According to PBE, LuPtSn in P-62m has a volume of the conventional unit cell (Z = 3) of 191.5 Å³ and a volume per atom of 21.28 Å³.